Zn(IO3)2·2H2O (P-1) was studied in r²SCAN+rVV10 shifted to the HSE06 gap, where its refractive index n (λ → ∞) equals 1.90, its high-frequency dielectric constant ε∞ equals 3.60, its refractive index at 589 nm equals 1.94, its long-wavelength Δn equals 0.198, its birefringence at 589 nm equals 0.220 and its Abbe number Vd equals 31. Within r²SCAN shifted to the HSE06 gap, Cs2 F8 P1 (C2/m) is found to have a refractive index n (λ → ∞) of 1.39, a high-frequency dielectric constant ε∞ of 1.92, a refractive index at 589 nm of 1.40, a long-wavelength Δn of 0.120, a birefringence at 589 nm of 0.141 and an Abbe number Vd of 43. 3R-CuCrO2 was studied in r²SCAN+U shifted to the HSE06 gap, where its refractive index n (λ → ∞) equals 2.40, its high-frequency dielectric constant ε∞ equals 5.75, its refractive index at 589 nm equals 2.53, its long-wavelength Δn equals 0.201, its birefringence at 589 nm equals 0.259 and its Abbe number Vd equals 14. Li1 O4 Rh1 Zr1 (Imma) was studied in r²SCAN shifted to the HSE06 gap, where its refractive index n (λ → ∞) equals 2.15, its high-frequency dielectric constant ε∞ equals 4.64, its refractive index at 589 nm equals 2.22, its long-wavelength Δn equals 0.071, its birefringence at 589 nm equals 0.097 and its Abbe number Vd equals 23. Within r²SCAN+rVV10 shifted to the HSE06 gap, C24H8 (Cmc21) is found to have a refractive index n (λ → ∞) of 2.54, a high-frequency dielectric constant ε∞ of 6.44, a refractive index at 589 nm of 3.43, a long-wavelength Δn of 0.845, a birefringence at 589 nm of 1.562 and an E_onset (direct absorption, α = 1/μm) of 1.74 eV. Within r²SCAN+rVV10 shifted to the HSE06 gap, Bi1 Pa1 Se4 (P2/m) is found to have a refractive index n (λ → ∞) of 2.96, a high-frequency dielectric constant ε∞ of 8.77, a refractive index at 589 nm of 3.42, a long-wavelength Δn of 0.547, a birefringence at 589 nm of 0.878 and an E_onset (direct absorption, α = 1/μm) of 2.39 eV. Within r²SCAN+rVV10 shifted to the HSE06 gap, MnC12N4H8Se2Cl2 (P-1) is found to have a refractive index n (λ → ∞) of 2.00, a high-frequency dielectric constant ε∞ of 3.98, a refractive index at 589 nm of 2.10, a long-wavelength Δn of 0.625, a birefringence at 589 nm of 0.749 and an E_onset (direct absorption, α = 1/μm) of 2.72 eV. Within r²SCAN+rVV10 shifted to the HSE06 gap, Br5 Cl12 Cs2 (C2/m) is found to have a refractive index n (λ → ∞) of 2.65, a high-frequency dielectric constant ε∞ of 7.04, a refractive index at 589 nm of 2.14, a long-wavelength Δn of 0.752, a birefringence at 589 nm of 0.287 and an E_onset (direct absorption, α = 1/μm) of 0.68 eV. C14H8ClCuN5O4 (Cc) was studied in r²SCAN+rVV10 shifted to the HSE06 gap, where its refractive index n (λ → ∞) equals 1.82, its high-frequency dielectric constant ε∞ equals 3.31, its refractive index at 589 nm equals 1.87, its long-wavelength Δn equals 0.428, its birefringence at 589 nm equals 0.484 and its Abbe number Vd equals 22. Within r²SCAN shifted to the HSE06 gap, As1 H2 Li1 O4 (Pna21) is found to have a refractive index n (λ → ∞) of 1.56, a high-frequency dielectric constant ε∞ of 2.45, a refractive index at 589 nm of 1.58, a long-wavelength Δn of 0.055, a birefringence at 589 nm of 0.058 and an Abbe number Vd of 61. Cd1 Cr4 Mn1 S8 (F-43m) was studied in r²SCAN shifted to the HSE06 gap, where its refractive index n (λ → ∞) equals 2.75, its high-frequency dielectric constant ε∞ equals 7.55, its refractive index at 589 nm equals 3.08, its E_onset (direct absorption, α = 1/μm) equals 2.40 eV, its theoretical optical absorption onset relative to Eg equals 0.43 eV and its E_onset (direct absorption, α = 10/μm) equals 2.69 eV. Within r²SCAN+rVV10 shifted to the HSE06 gap, C12H15N3O7S (P21) is found to have a refractive index n (λ → ∞) of 1.78, a high-frequency dielectric constant ε∞ of 3.18, a refractive index at 589 nm of 1.84, a long-wavelength Δn of 0.342, a birefringence at 589 nm of 0.386 and an Abbe number Vd of 17. Br5 Mn1 Tl3 (I4/mcm) was studied in r²SCAN+U+rVV10 shifted to the HSE06 gap, where its refractive index n (λ → ∞) equals 2.17, its high-frequency dielectric constant ε∞ equals 4.70, its refractive index at 589 nm equals 2.27, its long-wavelength Δn equals 0.052, its birefringence at 589 nm equals 0.067 and its Abbe number Vd equals 16. Within r²SCAN+rVV10 shifted to the HSE06 gap, K2Cd(SeCN)4·2H2O (C2/c) is found to have a refractive index n (λ → ∞) of 1.87, a high-frequency dielectric constant ε∞ of 3.48, a refractive index at 589 nm of 1.92, a long-wavelength Δn of 0.152, a birefringence at 589 nm of 0.170 and an Abbe number Vd of 21. Within r²SCAN+U shifted to the HSE06 gap, Co1 Ir1 Li4 O6 (C2) is found to have a refractive index n (λ → ∞) of 2.40, a high-frequency dielectric constant ε∞ of 5.77, a refractive index at 589 nm of 2.55, a long-wavelength Δn of 0.321, a birefringence at 589 nm of 0.763 and an E_onset (direct absorption, α = 1/μm) of 1.57 eV. Within r²SCAN+rVV10 shifted to the HSE06 gap, Ag1 K5 O2 Se1 (P4/mmm) is found to have a refractive index n (λ → ∞) of 1.77, a high-frequency dielectric constant ε∞ of 3.13, a refractive index at 589 nm of 1.84, a long-wavelength Δn of 0.082, a birefringence at 589 nm of 0.103 and an Abbe number Vd of 14. Within r²SCAN shifted to the HSE06 gap, Ba1 O8 Sr1 Y4 (Pmc21) is found to have a refractive index n (λ → ∞) of 1.93, a high-frequency dielectric constant ε∞ of 3.71, a refractive index at 589 nm of 1.96, a long-wavelength Δn of 0.028, a birefringence at 589 nm of 0.030 and an Abbe number Vd of 43. Within r²SCAN shifted to the HSE06 gap, CsAg3S2 (C2/m) is found to have a refractive index n (λ → ∞) of 2.51, a high-frequency dielectric constant ε∞ of 6.30, a refractive index at 589 nm of 2.71, a long-wavelength Δn of 0.079, a birefringence at 589 nm of 0.144 and an E_onset (direct absorption, α = 1/μm) of 1.38 eV. Within r²SCAN shifted to the HSE06 gap, Ba1 O3 Sb1 (R-3) is found to have a refractive index n (λ → ∞) of 2.35, a high-frequency dielectric constant ε∞ of 5.53, a refractive index at 589 nm of 2.64, a long-wavelength Δn of 0.014, a birefringence at 589 nm of 0.021 and an E_onset (direct absorption, α = 1/μm) of 2.73 eV. Within r²SCAN+rVV10 shifted to the HSE06 gap, C8H5F6NO4S2 (Fdd2) is found to have a refractive index n (λ → ∞) of 1.64, a high-frequency dielectric constant ε∞ of 2.67, a refractive index at 589 nm of 1.66, a long-wavelength Δn of 0.165, a birefringence at 589 nm of 0.183 and an Abbe number Vd of 34. N1 O1 P1 (Cc) was studied in r²SCAN shifted to the HSE06 gap, where its refractive index n (λ → ∞) equals 1.72, its high-frequency dielectric constant ε∞ equals 2.96, its refractive index at 589 nm equals 1.74, its long-wavelength Δn equals 0.151, its birefringence at 589 nm equals 0.163 and its Abbe number Vd equals 59. Within r²SCAN shifted to the HSE06 gap, O6 P2 Rb2 Sr1 (C2/m) is found to have a refractive index n (λ → ∞) of 1.64, a high-frequency dielectric constant ε∞ of 2.68, a refractive index at 589 nm of 1.65, a long-wavelength Δn of 0.009, a birefringence at 589 nm of 0.008 and an Abbe number Vd of 60. Within r²SCAN+rVV10 shifted to the HSE06 gap, Li1 Pm2 Rb1 Se4 (Cmcm) is found to have a refractive index n (λ → ∞) of 2.38, a high-frequency dielectric constant ε∞ of 5.68, a refractive index at 589 nm of 2.57, a long-wavelength Δn of 0.062, a birefringence at 589 nm of 0.101 and an E_onset (direct absorption, α = 1/μm) of 2.64 eV. C2H10Cl2N2 (P21/c) was studied in r²SCAN+rVV10 shifted to the HSE06 gap, where its refractive index n (λ → ∞) equals 1.65, its high-frequency dielectric constant ε∞ equals 2.71, its refractive index at 589 nm equals 1.66, its long-wavelength Δn equals 0.024, its birefringence at 589 nm equals 0.026 and its Abbe number Vd equals 56.